Crystal & Symmetry & Case & Theory & Remark & Result \\
\hline
Ba$_{2}$Ru$_{3}$O$_{9}$ & I23 & (110)-oriented surface, O-terminated, with Ru beneath & DFT (r2SCAN) & - & vacuum work function 4.19 eV \\
AgTlGeF$_{6}$ & P312 & -1.5% biaxial strain in the (0001) plane & DFT (LDA) & - & calculated minimum direct energy gap 2.814 eV \\
Sr$_{2}$PdAu & P2$_{1}$/m & - & DFT (r2SCAN) & metallic, and in good metals electrons carry most of the heat & ratio of bulk to shear moduli (K/G) 2.07; P-wave velocity V$_{P}$ 3.18 km s⁻¹; shear wave velocity 1.72 km s⁻¹; average elastic wave velocity v$_{m}$ 1.92 km s⁻¹; Debye characteristic temperature 188 K; minimum lattice contribution to the thermal conductivity 0.40 W m-1 K-1 \\
Cs$_{2}$KRbAu$_{2}$P$_{2}$ & Pm & at 8 GPa & SevenNet-l3i5 (machine-learned potential) & - & atomic volume 26.2 Å³/atom \\